DFT results

Crystal, Space group, Case, Theory, Remark, Net magnetic moment [μB per atom]
MnRhCl6, C2, spins 120° spiral, rev-vdW-DF2, -, 0.00
RaTiO3, Amm2, -, r²SCAN, -, 0.00
BaYb2CuO5, Pnma, -, r²SCAN, -, 0.00
Hf2Ni9Al, P4/mmm, -, r²SCAN, -, 0.04
KAgFeCl5, C2/c, -, r²SCAN+U+rVV10, -, 0.00
CsBiCo2Cl8, R-3, -, r²SCAN+U+rVV10, -, 0.00
AlSi3C3N, R3m, -, r²SCAN+rVV10, -, 0.00
Mn4H7, P6_3/mmc, -, r²SCAN+rVV10, -, 0.00
KEu2CuS6, Fddd, -, r²SCAN, -, 1.20
Tl2UF6, Immm, -, r²SCAN+U, -, 0.22
Ba2VO3H, Immm, -, AM05, -, 0.00
Rb2CuNiCl6, P-3m1, -, PBEsol+SOC, -, 0.30
ScSi, Pnma, -, r²SCAN, -, 0.00
rock-salt ZrC, Fm-3m, -, r²SCAN, -, 0.00
CsCa3Cu4Cl12, R32, -, r²SCAN+U+rVV10, -, 0.05
Zr8Co2RhCu, C222, -, r²SCAN, -, 0.00
Ca5(PO4)3F, P63/m, -, r²SCAN, -, 0.00
Cd4AlPTe4, P3, -, r²SCAN+rVV10, -, 0.00
Sc8Fe2Rh, C2/m, -, r²SCAN, -, 0.00
RbYFeBr6, C2, -, r²SCAN+U+rVV10, -, 0.00
AcMg2In, Fm-3m, -, PBEsol, -, 0.00
Nd3Te4, I-43d, -, BLYP, 4f moments left out, 0.00
Y2MgMoO6, Pmmn, -, r²SCAN+U, -, 0.00
NiFe2Te2, Ibam, -, r²SCAN+rVV10, -, 0.00
Sc4Bi3, I-43d, -, r²SCAN+rVV10, -, 0.43
PbMnPuO5, P-1, -, r²SCAN+U, -, 0.88
Lu2CuB4O10, P2_1/c, -, r²SCAN, -, 0.06
La3BiO6, C2/c, -, HSE06, -, 0.00
NaFe2BiO6, R3, -, AM05, -, 0.69
Ta3WN4, P-6m2, -, PBEsol, -, 0.00
Y4CoIn, F-43m, -, r²SCAN, -, 0.00
LaCo2Ga, Pmma, -, r²SCAN, -, 0.00